According to r2SCAN, sodium hexafluoroantimonate(V) [Fm-3m] has a unit cell volume of 575.0 Å³ and a number of atoms in the cell of 32.
According to r2SCAN, Rb2KBa2W2O8(AsO4) [P-1] has a unit cell volume of 827.6 Å³, a number of atoms in the cell of 40 and a volume per atom of 20.69 Å³.
At the r2SCAN level, Ti6IrZn intermetallic [Amm2] shows a unit cell volume of 257.8 Å³ and a number of atoms in the cell of 16.
According to PET-OMAD-S (machine-learned potential), PdSn2 intermetallic [Fm-3m] has a unit cell volume of 267.6 Å³ and a number of atoms in the cell of 12.
At the LC-ωPBE level, MgGa2S2Se2 [P1] shows a unit cell volume (Z = 1) of 163.0 Å³.
At the r2SCAN level, D019 Mn3Ga [P63/mmc] shows a unit cell volume of 116.2 Å³, a number of formula units Z of 2 and a volume per atom of 14.52 Å³.
According to HISS, HfIn2Ga intermetallic [I-4m2] has a unit cell volume of 162.4 Å³, a number of atoms in the cell of 8 and a volume per atom of 20.30 Å³.
According to r2SCAN, NiPd6Ag intermetallic [P4/mmm] has a unit cell volume (Z = 1) of 118.0 Å³ and a volume per atom of 14.75 Å³.